First-principles data

HfNbN2 in P-6m2, C substituting for N (next to 3 Hf and 3 Nb), 1 in 24 / r²SCAN / substitution energy: 1.33 eV
Ba2In3Sn in Pmm2 / r²SCAN / interband imaginary permittivity ε″ at 3 eV: 12 / interband imaginary permittivity ε″ at 5 eV: 6.3
RbPbSbBr5Cl in P1 / r²SCAN / electron effective mass: 0.69 m_0
CaFe2O4-type MgAl2O4, electrons as charge carriers / r²SCAN with spin–orbit coupling / peak thermoelectric power factor per relaxation time at 600 K: 7.2 ×10¹⁰ W/(m K² s) / peak thermoelectric power factor per relaxation time at 900 K: 13 ×10¹⁰ W/(m K² s)
LaPtCuGe2 in P4/nmm / r²SCAN / bulk modulus: 117 GPa
PbZn2Te3 in Imm2 / r²SCAN / mean atomic volume: 33.9 Å³ per atom
TmNi4Au in F-43m / r²SCAN / unscreened Drude plasma energy: 3.30 eV / localised surface plasmon Q factor (−ε_1/ε_2) for 633 nm light: 0.43 / α_s (opaque sample): 36 % / luminous transmittance T_lum for a 10 nm thin film: 22 % / average interband ε₂ between 800 and 2500 nm: 49
ZrNiSb in P-6m2 / r²SCAN / L* value: 74 / CIELAB red-green coordinate a*: -4 / CIELAB b*: 5 / chroma C*: 6
YHfRu2 in P4/mmm / r²SCAN / real relative permittivity (n² − k²) at 633 nm: 0.18 / ε″(633 nm): 19
Ca2MnWN4 in Pmn21 / r²SCAN / bulk modulus: 101 GPa
Al8P2As3Sb3 in Cm / HSE / theoretical widest DOS gap near the Fermi level E_F: 1.451 eV / theoretical E_gap (HOMO-LUMO): 1.451 eV
NaCl-type LaN / HSEsol / Debye temperature (Θ_D): 430 K [observed: Debye temperature 300 K (B1, calorimetric, computed per mole of metal atoms, not per mole of all atoms, low-temperature specific heat)]
Sc2WO6 in P42/mnm, point defect Zr_{Sc} / r²SCAN with HSE06 band edges (remark: further charges may be stable) / 300 K emission peak width (FWHM) for capture of a VBM hole by the 0 charge state: 0.67 eV
beta-LiErO2 / r²SCAN (remark: 4f levels left out) / E above hull: 13 meV atom⁻¹ / density: 6.87 g/cm^3
Sr4BiAt5 in C2/m / r²SCAN+rVV10 / EFG V_zz (Bi): 3.94 ×10²¹ V/m² / EFG asymmetry parameter η at the Bi site: 0.81 / absolute value of the nuclear quadrupole coupling constant of bismuth: 40.2 MHz / highest Bi NQR frequency: 6.34 MHz
Gd6OsO12 in R-3 / r²SCAN / enthalpy of formation: -3.22 eV atom⁻¹
YPd2In3 in Immm / r²SCAN / interband imaginary permittivity ε″ at 0.5 eV: 64 / interband imaginary permittivity ε″ at 0.75 eV: 37 / interband imaginary permittivity ε″ at 1 eV: 27 / interband imaginary permittivity ε″ at 1.25 eV: 27 / interband imaginary permittivity ε″ at 1.5 eV: 30 / interband imaginary permittivity ε″ at 2 eV: 20
Ag3Sn in Fm-3m / r²SCAN / interband imaginary permittivity ε″ at 3 eV: 12 / interband imaginary permittivity ε″ at 5 eV: 3.3
SrMnSbF in P4/nmm, (1 0 1)-oriented surface, Sr termination above MnF, from the bulk band edges / r²SCAN / surface IP: 2.85 eV
non-crystalline Te-Ag (14 at.% Ag, balance Te) / r²SCAN+rVV10 (remark: a learned potential made the glass) / specific heat capacity in the harmonic approximation at 500 K: 0.199 J g⁻¹ K⁻¹ / specific heat capacity in the harmonic approximation at 600 K: 0.199 J g⁻¹ K⁻¹
Li4PaS4 in C2/m / r²SCAN / electron effective mass along b: 3.2 m_0
C8H12Cl2CuN6 in P21/c / r²SCAN+rVV10 / shear modulus μ: 7.4 GPa / E: 19.3 GPa / Poisson's ratio: 0.30 / density: 1.77 g/cm^3 / bulk modulus under hydrostatic loading: 13.6 GPa / A^U: 1.8
MoMnGe in I4/mmm / r²SCAN / electronic density of states at the Fermi level N(E_F): 0.49 per eV per atom
Y2MgCu2 in P4/mbm / r²SCAN / interband imaginary permittivity ε″ at 0.5 eV: 81 / interband imaginary permittivity ε″ at 0.75 eV: 50 / interband imaginary permittivity ε″ at 1 eV: 35 / interband imaginary permittivity ε″ at 1.25 eV: 25 / interband imaginary permittivity ε″ at 1.5 eV: 15 / interband imaginary permittivity ε″ at 2 eV: 12
ZnO, point defect Se_{O}, 1 in 24 / PBEsol0 / theoretical widest DOS gap near the Fermi level E_F: 2.818 eV / theoretical E_gap (HOMO-LUMO): 2.818 eV [observed: undoped ZnO (adamantine, P63mc): band gap 3.3 eV (300 K)]
Y6PtTe3Se2 in C2/m / r²SCAN+rVV10 (remark: metallic, and in good metals electrons carry most of the heat) / ratio of bulk modulus to shear modulus: 1.79 / v_l: 4.24 km s⁻¹ / sound velocity v_T (shear mode): 2.40 km s⁻¹ / average speed of sound: 2.67 km s⁻¹ / Debye temperature (Θ_D): 266 K / minimum phonon thermal conductivity: 0.56 W/(m·K)
C4H12N2O13Sr2 in P-1 / r²SCAN+rVV10 / electron DOS mass m_de: 9.5 m_0 / 300 K effective density of conduction-band states N_C: 7.4e+20 cm⁻³ / energy separation between the two lowest conduction bands: 0.05 eV / hole effective mass m_p*: 9.6 m_0 / density of states effective mass of holes: 14 m_0 / effective density of states in the valence band at 300 K: 1.3e+21 cm⁻³
Ni4Mo4O17(O2) in P1 / r²SCAN+U / C44: 27.0 GPa / C55: 13.8 GPa / C66: 21.6 GPa / C14: 0.6 GPa / C15: 0.8 GPa / C16: -0.7 GPa
Ti4TaC4 in I4/m / GGA-PBEsol / theoretical energy band gap: 0.00 eV
La3NiFeS7 in P63 / r²SCAN / electron DOS mass m_de: 11 m_0 / 300 K effective density of conduction-band states N_C: 9.4e+20 cm⁻³ / CB1–CB2 separation within the CBM spin channel: 0.00 eV / hole effective mass m_p*: 2.7 m_0 / density of states effective mass of holes: 4.2 m_0 / effective density of states in the valence band at 300 K: 2.2e+20 cm⁻³
La3MgAlS7 in P63, point defect Li_{Mg} / r²SCAN with HSE06 band edges (remark: further charges may be stable) / transition level ε(0/-) measured from the VBM: 0.38 eV / transition level ε(0/-) measured down from the CBM: 2.99 eV
CeZnSbO in P4/nmm, at 300 K / r²SCAN / median mean free path of heat-carrying phonons: 11 nm / median group velocity v_g of the heat carriers: 2.0 km s⁻¹ / median lifetime of the phonons responsible for heat conduction: 6.2 ps